According to r2SCAN, PtZn2Ge in P63/mmc has a modulus of rigidity (G) of 28.2 GPa, a tensile modulus of 78.8 GPa, a ν of 0.40, a density of 10.4 g/cm^3, a bulk modulus under hydrostatic loading of 130 GPa and an elastic anisotropy index Aᵁ of 4.1.

According to r2SCAN, Ca2ZrS4 in Pbam has a modulus of rigidity (G) of 32.2 GPa, a tensile modulus of 82.5 GPa, a ν of 0.28, a density of 3.11 g/cm^3, a bulk modulus under hydrostatic loading of 62.0 GPa and an elastic anisotropy index Aᵁ of 0.46.

According to r2SCAN, Y2Pt3Cu in P63/mmc has a modulus of rigidity (G) of 64.0 GPa, a tensile modulus of 169 GPa, a ν of 0.32, a density of 12.7 g/cm^3, a bulk modulus under hydrostatic loading of 156 GPa and an elastic anisotropy index Aᵁ of 0.59.

At the r2SCAN level, TiO2 in C2 shows a modulus of rigidity (G) of 28 GPa and a tensile modulus of 73 GPa. Experiment gives TiO2 (phase not stated) a Young's modulus of 280 GPa (typical, dense ceramic). Experiment gives TiO2 (rutile, P42/mnm) a shear modulus of 112.04 GPa (single crystal, 298 K, Hill average from single-crystal constants, ultrasonic pulse).